First-principles data

Compound; Symmetry; Functional; Result
Ca2P2S6; P21/c; r2SCAN; "volume of the unit cell 443.8 Å³; number of atoms in the cell 20"
ordered Sn0.5Ge3.5C; I-4m2; vdW-DF-cx; "volume of the unit cell 392.0 Å³; number of atoms in the cell 20; volume per atom 19.60 Å³"
AuGaS2; P-3m1; PBEsol; "volume of the unit cell (4 atoms) 70.08 Å³; volume per atom 17.52 Å³"
CaAg2Al2; P4/nmm; r2SCAN; volume of the unit cell (Z = 2) 206.5 Å³
PtIn5; I4/mcm; r2SCAN; volume of the unit cell (24 atoms) 555.0 Å³
Bi2MgTe4; R-3m; vdW-DF-cx; "volume of the unit cell (hexagonal axes) 668.4 Å³; number of formula units Z 3"
RbLiCdSe2; I-4m2; vdW-DF-C09; "volume of the unit cell 260.1 Å³; number of atoms in the cell 10"
TiRu2Ni; P4/mmm; MACE-MPA-0 (machine-learned potential); "volume of the unit cell 53.61 Å³; number of formula units Z 1"